Hf₀.₇₂Ti₀.₂₈O₂ glass by r2SCAN+rVV10 (remark: a learned potential made the glass) -> phonon entropy at 300 K 2.32 k_B per atom, energy of zero-point motion 70.1 meV/atom